Calculated properties

trigonal manganese silicon telluride [P-31c] by r²SCAN+rVV10 → cell volume (Z = 2) 607.2 Å³, volume per atom 27.60 Å³
orthorhombic strontium stannate [Imma] by DFT-PBEsol → cell volume 264.3 Å³, number of atoms in the cell 20, volume per atom 13.22 Å³
monoclinic Cd$_{3}$HgZn$_{2}$Te$_{6}$ [Cm] by PET-MAD-S 1.6 (machine-learned potential) → cell volume (Z = 2) 788.5 Å³
orthorhombic MnCoPdNi [Pmmm] by PET-OMat-S (machine-learned potential) → cell volume (4 atoms) 50.09 Å³
trigonal LiTlZrF$_{6}$ [P312] by AM05 → cell volume 158.1 Å³, number of atoms in the cell 9, volume per atom 17.57 Å³
cubic Cr$_{2}$RhO$_{4}$ [Fd-3m] by DFT (r2SCAN) → cell volume 616.6 Å³, number of formula units Z 8
ZrCoGe [Pnma] by DFT (r2SCAN) → cell volume (12 atoms) 187.3 Å³, volume per atom 15.61 Å³
rhombohedral YNbP$_{2}$ [R-3m] by DFT (LDA) → cell volume (hexagonal axes) 215.3 Å³, number of formula units Z 3, volume per atom 17.94 Å³
zinc-blende ZnS by r²SCANh → cell volume 156.7 Å³, number of atoms in the cell 8
orthorhombic Tl$_{2}$CrFI$_{3}$ [Immm] by DFT (r2SCAN) → cell volume 444.5 Å³, number of formula units Z 2
Ti2W2SeSTe6 [Pm, #6] by DFT (LDA) → cell volume 283.8 Å³, number of formula units Z 1, volume per atom 23.65 Å³
tetragonal Rb$_{2}$CaF$_{2}$I$_{2}$ [I4/mmm] by DFT-PBEsol → cell volume 398.4 Å³, number of formula units Z 2
tetragonal BGaP$_{2}$ [P-4m2] by MS2 → cell volume (Z = 1) 63.23 Å³
orthorhombic Sn$_{2}$GeSi$_{7}$ [Imm2] by DFT (r2SCAN) → cell volume 459.8 Å³, number of formula units Z 2
orthorhombic Ti$_{2}$NbGe$_{6}$ [C222] by DFT-PBE → cell volume (Z = 2) 291.7 Å³, volume per atom 16.21 Å³
tetragonal Ba$_{2}$HfNbTe$_{6}$ [P4/mmm] by DFT (r2SCAN) → cell volume (Z = 1) 348.7 Å³, volume per atom 34.87 Å³
Hg4SeSTe2 [Pm] by DFT (LDA) → cell volume 239.9 Å³, number of formula units Z 1
NaAlSi [P-6m2] by GAM → cell volume 72.85 Å³, number of atoms in the cell 3
tetragonal ScGa$_{2}$AlN$_{4}$ [P4mm] by MACE-MPA-0 (machine-learned potential) → cell volume 80.29 Å³, number of formula units Z 1, volume per atom 10.04 Å³
Hg2BeTe3 [I4/mmm] by HSEsol → cell volume 294.7 Å³, number of formula units Z 2, volume per atom 24.56 Å³
tetragonal CoPt$_{2}$Cu [I-4m2] by SevenNet-l3i5 (machine-learned potential) → cell volume (Z = 2) 109.3 Å³, volume per atom 13.66 Å³
orthorhombic HfGa [Pbcm] by DFT (r2SCAN) → cell volume (Z = 12) 438.7 Å³
rhombohedral K$_{2}$PbBe$_{2}$F$_{8}$ [R-3m] by DFT (r2SCAN) → cell volume (hexagonal axes) 517.1 Å³, number of formula units Z 3
orthorhombic PZT 50/50 [Amm2] by SevenNet-l3i5 (machine-learned potential) → cell volume (20 atoms) 289.8 Å³
orthorhombic SbSOF$_{9}$ [Pnma] by r²SCAN+rVV10 → cell volume (48 atoms) 698.9 Å³
cubic Al$_{32}$As$_{31}$I [P-43m] by r²SCANh → cell volume 1468 Å³, number of atoms in the cell 64
berthierite (FeSb$_{2}$S$_{4}$) by hybrid DFT (HSE06) → cell volume 644.8 Å³, number of atoms in the cell 28, volume per atom 23.03 Å³
NiAl [R-3m] by DFT-PBE → cell volume (hexagonal axes, Z = 3) 75.63 Å³
trigonal GaAlNP [P3m1] by DFT-PBEsol → cell volume 121.7 Å³, number of formula units Z 2
orthorhombic Y$_{2}$MnBBi [Cmcm] by r²SCAN+rVV10 → cell volume 890.0 Å³, number of formula units Z 8, volume per atom 22.25 Å³
monoclinic In$_{4}$AlAsSb$_{4}$ [Cm] by PET-OMat-S+D3(BJ) (machine-learned potential) → cell volume 649.1 Å³, number of formula units Z 2, volume per atom 32.45 Å³
monoclinic nitrogen dioxide [P2$_{1}$/m] by rev-vdW-DF2 → cell volume 149.8 Å³, number of atoms in the cell 12